compound  symmetry  method  remark  result
Sc₄O₄Se₃  Amm2  r²SCAN+rVV10  -  total spin moment 0.00 μB/formula unit
Ca₃FeAlZr₂SiO₁₂  I4̄2d  r²SCAN+U  -  magnetic moment per formula unit 0.00 μB
SrPuCl4  C2/c  r²SCAN+U  -  magnetic moment 6.0 μB per formula unit
NaAlF₄  Cmc2₁  r²SCAN+rVV10  -  net moment 0.00 μB/formula unit
HfPdMn  I4mm  DFT (LDA)  not the ground state  total spin moment per formula unit 3.22 μB
BaY2S4  Pnma  DFT (r2SCAN)  -  total magnetic moment 0.00 μB/formula unit
LiScCuGa  F4̄3m  DFT (r2SCAN)  -  total spin moment per formula unit 0.00 μB
PbCu₂SiS₄  I4̄2m  DFT (r2SCAN)  -  magnetic moment 0.00 μB per formula unit
TaTiSi  F4̄3m  MS2  another spin order may be lower  magnetic moment 2.54 μB/formula unit
DyTaN₂  Pnma  DFT (r2SCAN)  4f moments left out  magnetic moment 0.00 μB/formula unit
C36 MgNi2  P63/mmc  r²SCAN+rVV10  the magnetic order is undecided  net moment per formula unit 0.54 μB
PrTiO₃  R3̄c  DFT (PBE)  another spin order may be lower  net moment 2.49 μB/formula unit
Mn₂Ru  Cmcm  DFT (r2SCAN)  -  total spin moment 0.1 μB/formula unit
Ta₂Ni  P6₂22  DFT (PBE)  -  magnetic moment 0.00 μB/formula unit
CsCl-type YTl  Pm-3m  DFT (r2SCAN)  -  net moment per formula unit 0.00 μB
WFeP8  P-31c  DFT (PBE)  -  total moment μ_tot 0.00 μB per formula unit
triclinic CaGe₂O₅  -  DFT (r2SCAN)  -  net moment 0.00 μB/formula unit
Rb2BiTaO6  R-3m  DFT (r2SCAN)  -  magnetic moment 0.00 μB per formula unit
CaCoOS  Cmc21  PBEsol+SOC  -  total magnetic moment 0.00 μB per formula unit
VMnIrNi  Pmmm  r²SCAN+rVV10  doubtful  total magnetic moment per formula unit 2.36 μB
HfWO4  P21/c  SCAN  -  M_tot per f.u. 0.00 Bohr magnetons
In₂V₂O₇  C2/m  EV93  -  total moment μ_tot 2.00 μB per formula unit
zincblende CuBr  -  hybrid DFT (HSE06)  -  net moment 0.00 μB/formula unit
Zr₂TiCrS₈  P3̄m1  DFT (LDA)  another spin order may be lower  total spin moment per formula unit 2.13 μB